First-principles data

Compound & Symmetry & Functional & Remark & Result \\
\hline
Li19Ga8C48 & P3m1 & r²SCAN+rVV10 & - & cell volume (Z = 1) 761.2 Å³ \\
Fe3PtCo4 & P4/mmm & MACE-MPA-0 (machine-learned potential) & - & cell volume 97.50 Å³; number of atoms in the cell 8 \\
FePt4Ni3 & P4mm & PET-OMat-S (machine-learned potential) & - & cell volume 106.6 Å³; number of formula units Z 1; volume per atom 13.33 Å³ \\
Mg3Pd2In & P4/mmm & MACE-MPA-0 (machine-learned potential) & - & cell volume 110.2 Å³; number of formula units Z 1; volume per atom 18.37 Å³ \\
CsCl-type MgAu & - & DFT (PBE) & - & cell volume 36.14 Å³; number of atoms in the cell 2 \\
LuScNb2Si2 & Ima2 & DFT (PBEsol) & - & cell volume 891.6 Å³; number of formula units Z 8; volume per atom 18.58 Å³ \\
Heusler LiAg2Sn & - & PET-OMAD-S (machine-learned potential) & - & cell volume 280.3 Å³; number of formula units Z 4 \\
cubic bismuth trifluoride & - & PET-MAD-S 1.6 (machine-learned potential) & - & cell volume (16 atoms) 186.0 Å³ \\
BaRu3Si2 & P6/mmm & DFT (r2SCAN) & - & cell volume 104.5 Å³; number of atoms in the cell 6 \\
HfTi2Nb2Sn2B8 & P-6m2 & DFT (r2SCAN) & - & cell volume 172.8 Å³; number of formula units Z 1 \\
Ca3Au6Zn5 & Pmmn & DFT (r2SCAN) & - & cell volume (28 atoms) 541.5 Å³; volume per atom 19.34 Å³ \\
titanium monotelluride & Pnma & DFT (PBEsol) & - & cell volume 164.7 Å³; number of formula units Z 4 \\
Na3Li(SO4)2·6H2O & R3c & DFT (PBEsol) & - & cell volume (hexagonal axes) 1839 Å³; number of atoms in the cell 192 \\
SrPdIn2Ga2 & Cmc21 & r²SCAN+SOC & - & cell volume 536.9 Å³; number of formula units Z 4; volume per atom 22.37 Å³ \\
Bi2O2(TeO3) & Cm & r²SCAN+rVV10 & - & cell volume 1322 Å³; number of atoms in the cell 80; volume per atom 16.53 Å³ \\
ScMg3 & Pm-3m & DFT (r2SCAN) & - & cell volume (Z = 1) 91.16 Å³ \\
InGa2P3 & Imm2 & PET-OMAD-S (machine-learned potential) & - & cell volume 261.0 Å³; number of atoms in the cell 12; volume per atom 21.75 Å³ \\
Nd2CdTe4 & Fd-3m & DFT (r2SCAN) & - & cell volume (Z = 8) 2129 Å³ \\
Cu5Al2B3S10 & C222 & DFT (PBE) & - & cell volume 640.4 Å³; number of formula units Z 2; volume per atom 16.01 Å³ \\
indium niobate & P2/c & LAK & - & cell volume 148.4 Å³; number of formula units Z 2 \\
PbGa2O5 & Cmcm & hybrid DFT (HSE06) & - & cell volume (32 atoms) 397.1 Å³ \\
Th2NPO & P3m1 & DFT-LDA & - & cell volume (5 atoms) 92.84 Å³ \\
Ti5S8 & C2/m & GFN1-xTB (tight binding) & doubtful: it relaxed to a cell whose proportions differ from the given one's by over 8% & cell volume (Z = 2) 460.7 Å³ \\
LaSnI & C2/m & r²SCAN+rVV10 & - & cell volume (Z = 4) 443.0 Å³; volume per atom 36.92 Å³ \\